Calculated properties

Within r2SCAN meta-GGA, In and Zn on each other's sites in Ba3Zn5In2O11 (F-43m) (charge: 0) is found to have a defect formation energy E_form of a closely spaced antisite pair of 1.57 eV. Within r2SCAN meta-GGA, paired Mg-on-Sr and Sr-on-Mg antisites in Mg₂SrN₂ (P-3m1, trigonal) (charge: 0) is found to have a defect formation energy E_form of a closely spaced antisite pair of 2.75 eV.